Calculated properties

LiAlSi2S6 [C222]
functional: r²SCANh
atomic volume: 20.8 A^3/atom